| Compound | Symmetry | Theory | Colour CIELAB (L*) | Colour CIELAB (a*) | Colour CIELAB (b*) | Colour CIELAB (C*) |
|---|---|---|---|---|---|---|
| tetragonal La2MgZn3Ge4 | P-4m2, no. 115 | r²SCAN | 79 | 0.00 | -2 | 2 |